DFT results

Ag₂BaGeSSe₃ in P1 by r²SCAN+rVV10 => avg. on-site spring constant k of Ag 52 N/m, avg. on-site spring constant k of Ba 59 N/m, avg. on-site spring constant k of Ge 227 N/m, avg. on-site spring constant k of Se 111 N/m, avg. on-site spring constant k of S 115 N/m
CaCuIn₂ in Cmcm by r²SCAN => avg. on-site spring constant k of Ca 60 N/m, avg. on-site spring constant k of Cu 67 N/m, avg. on-site spring constant k of In 80 N/m
Cs₂I₆O₁₈Zr in R3̄ by r²SCAN => avg. on-site spring constant k of Cs 40 N/m, avg. on-site spring constant k of Zr 340 N/m, avg. on-site spring constant k of I 606 N/m, avg. on-site spring constant k of O 213 N/m
Ba₂Se₂SiTe₂ in P2₁/m by r²SCAN+rVV10 => avg. on-site spring constant k of Ba 56 N/m, avg. on-site spring constant k of Si 219 N/m, avg. on-site spring constant k of Te 78 N/m, avg. on-site spring constant k of Se 113 N/m
S₅SnTb₂ in Pbam by r²SCAN => avg. on-site spring constant k of Tb 120 N/m, avg. on-site spring constant k of Sn 170 N/m, avg. on-site spring constant k of S 118 N/m
Al₄Cr₂O₉ in P3̄c1 by r²SCAN+U => avg. on-site spring constant k of Al 318 N/m, avg. on-site spring constant k of Cr 414 N/m, avg. on-site spring constant k of O 285 N/m
ordered Ba₀.₅Ca₀.₅TiO₃ in Amm2 by r²SCAN => avg. on-site spring constant k of Ba 141 N/m, avg. on-site spring constant k of Ca 95 N/m, avg. on-site spring constant k of Ti 407 N/m, avg. on-site spring constant k of O 185 N/m
SrAl2GeO6 in C2/c by r²SCAN => avg. on-site spring constant k of Sr 105 N/m, avg. on-site spring constant k of Al 455 N/m, avg. on-site spring constant k of Ge 633 N/m, avg. on-site spring constant k of O 286 N/m
α-O₅V₂ by r²SCAN+rVV10 => avg. on-site spring constant k of V 618 N/m, avg. on-site spring constant k of O 269 N/m
columbite-type NiO₆V₂ in Pbcn by r²SCAN+U => avg. on-site spring constant k of Ni 186 N/m, avg. on-site spring constant k of V 508 N/m, avg. on-site spring constant k of O 240 N/m
S₄Y₂Zn in Pnma by r²SCAN => avg. on-site spring constant k of Y 129 N/m, avg. on-site spring constant k of Zn 105 N/m, avg. on-site spring constant k of S 115 N/m